DFT results

Compound  Symmetry  Functional  Remark  Net moment per formula unit [μB]
La4CO4  R-3m  r2SCAN  -  0.00
Ta3MoB2  Fmm2, No. 42  PBE  -  0.00
Hf2TeS3  R-3m, No. 166  r²SCAN+rVV10  -  0.00
NbCrAl  Amm2, No. 38  r2SCAN  -  0.00
CsInTe2  C2/c  r²SCAN+rVV10  -  0.00
CoBr2  P-3m1  PBE+D3  D3 may have made this false; in its own antiferromagnetic order  0.00
KNa2CuO2  I4mm, No. 107  r2SCAN  -  0.00
CuAlCr4S8  F-43m  PBE  other calculations of this phase find no net moment  11.91
Bi2HfO4Te  P4/mmm, No. 123  r2SCAN  -  0.00
Cr2FeCoAl8  I4/mmm, No. 139  HISS  not the ground state  5.98
Bi8AuSc7(BO3)16  P-1, No. 2  r²SCANh  -  0.00
RbNiWCl6  P-6m2, No. 187  r²SCAN+U+rVV10  -  0.00
Ca24Mg7SnO32  Fmmm, No. 69  r²SCAN0  -  0.00
Y11NiAl20O48  F222, No. 22  r2SCAN  the magnetic order is undecided  3.00
Mn2Co4AlSi  R-3m, No. 166  r2SCAN  -  9.02
TlGdP2Se6  P21, No. 4  r²SCAN+rVV10  -  7.0